When La2SbO2 (space group I4/mmm) is calculated with GGA-PBEsol, the volume of the unit cell (10 atoms) is 222.2 Å³.

We ran PET-OMat-S (machine-learned potential) on CdMg2PI3 (space group P4/mmm) and found that its volume of the unit cell (Z = 1) is 202.6 Å³.

We ran r²SCAN on InCo2Zn (space group P4/mmm) and found that its volume of the unit cell is 52.39 Å³ and its number of formula units Z is 1.

When Cd4Sb2Se (space group I4/mmm) is calculated with r2SCAN+D3(BJ)-ATM+SOC, the volume of the unit cell (14 atoms) is 406.8 Å³.

When In2Ba3O6 (space group I4/mmm) is calculated with r²SCAN, the volume of the unit cell (22 atoms) is 382.5 Å³ and the volume per atom is 17.39 Å³.

We ran r²SCAN on MgAg2SiTe4 (space group Pc) and found that its volume of the unit cell (16 atoms) is 500.6 Å³.

When B2 MnPt (space group Pm-3m) is calculated with SevenNet-l3i5 (machine-learned potential) (remark: not the ground state), the volume of the unit cell (2 atoms) is 30.59 Å³.

When Zn2Mn (space group P6/mmm) is calculated with r²SCAN, the volume of the unit cell is 43.02 Å³, the number of atoms in the cell is 3 and the volume per atom is 14.34 Å³.

We ran r²SCAN on Nb2La3Ge2 (space group Cmcm) and found that its volume of the unit cell is 2969 Å³ and its number of atoms in the cell is 112.

We ran GGA-PBEsol on chalcopyrite InCuSe2 and found that its volume of the unit cell is 386.1 Å³, its number of formula units Z is 4 and its volume per atom is 24.13 Å³.

When In3ScO6 (space group R3) is calculated with MACE-MPA-0 (machine-learned potential), the volume of the unit cell (hexagonal axes, 30 atoms) is 388.0 Å³.

When CoLaSi2 (space group Cmcm) is calculated with PET-OMat-S (machine-learned potential), the volume of the unit cell is 287.8 Å³ and the number of formula units Z is 4.

When HgKRbCl4 (space group P21/m) is calculated with r2SCAN+rVV10, the volume of the unit cell is 432.7 Å³ and the number of atoms in the cell is 14.

When ordered IrGe0.125Si0.875 (space group R3) is calculated with GGA-PBEsol, the volume of the unit cell (hexagonal axes) is 641.9 Å³, the number of atoms in the cell is 48 and the volume per atom is 13.37 Å³.

When PmLiF4 (space group I41/a) is calculated with r²SCAN, the volume of the unit cell (Z = 4) is 306.2 Å³.

When NbAlCaSrO6 (space group F-43m) is calculated with vdW-DF-cx, the volume of the unit cell (Z = 4) is 465.0 Å³.